Simulation summary

* Ba1 Cu1 O7 Po2 (space group Ama2, no. 40): r²SCAN net magnetization 0.0 Bohr magnetons per atom
* TaNbO5 (space group Cc): r2SCAN+rVV10 net magnetization 0.0 Bohr magnetons per atom